Calculated properties

1. Y3NiAl3Ge2 (space group P-62m): GAM unit cell volume (9 atoms) 170.9 Å³
2. brannerite-type MgV2O6 (space group C2/m): r2SCAN+rVV10 unit cell volume 196.0 Å³, number of atoms in the cell 18
3. Cd (space group Cmcm): MACE-MPA-0 (machine-learned potential) unit cell volume (4 atoms) 91.98 Å³
4. Cd4HfSn3O12 (space group P-1): r2SCAN unit cell volume 245.0 Å³, number of formula units Z 1
5. Fe7InN2 (space group Fm-3m): PET-OMat-S (machine-learned potential) unit cell volume (Z = 4) 453.1 Å³
6. Cs2InBiF6 (space group Fm-3m): PBEsol unit cell volume 914.0 Å³, number of atoms in the cell 40
7. SrO3 (space group Aea2): LDA (remark: doubtful: it relaxed to a cell whose proportions differ from the given one's by over 8%) unit cell volume (Z = 4) 213.2 Å³
8. PuZn2 (space group Fd-3m): r2SCAN unit cell volume (24 atoms) 452.1 Å³
9. LaTa2Si2C (space group P4/mmm): rVV10 unit cell volume (Z = 1) 107.6 Å³
10. HfPdCuSi2 (space group I-4m2): BEEF-vdW unit cell volume (10 atoms) 151.4 Å³
11. KAcRh4As4 (space group Cmmm): r2SCAN+rVV10 unit cell volume (Z = 2) 402.4 Å³
12. ZrW3S7Se (space group P3m1): rVV10 unit cell volume 238.1 Å³, number of formula units Z 1
13. VMo4Ge3 (space group I4/mcm): r2SCAN unit cell volume 470.4 Å³, number of formula units Z 4
14. GdPd3B (space group Pm-3m): PBEsol unit cell volume (Z = 1) 78.18 Å³
15. CsRbBr2F2 (space group I4mm): HSE06 unit cell volume 358.5 Å³, number of formula units Z 2
16. ZrO2 (space group P4_2/nmc): SevenNet-l3i5 (machine-learned potential) unit cell volume (Z = 2) 70.47 Å³, volume per atom 11.75 Å³
17. Ta3NbC2As2 (space group P3m1): r2SCAN unit cell volume 113.9 Å³, number of atoms in the cell 8
18. BaPt2As (space group I-42d): HISS unit cell volume (16 atoms) 441.2 Å³
19. CaZn5 (space group P6/mmm): PET-OMAD-S (machine-learned potential) unit cell volume (Z = 1) 100.2 Å³, volume per atom 16.69 Å³
20. TiVC2 (space group P-4m2): PET-MAD-S 1.6 (machine-learned potential) unit cell volume 49.12 Å³, number of atoms in the cell 4, volume per atom 12.28 Å³
21. LaAuOSe (space group P4/nmm): LDA unit cell volume (8 atoms) 147.4 Å³
22. HfSnO4 (space group Cmmm): LAK unit cell volume (Z = 2) 149.4 Å³, volume per atom 12.45 Å³
23. HfNi2Cu (space group I4/mmm): r2SCAN unit cell volume 104.2 Å³, number of formula units Z 2
24. ZnSiO3 ilmenite: PET-OMat-S (machine-learned potential) unit cell volume (hexagonal axes) 280.3 Å³, number of formula units Z 6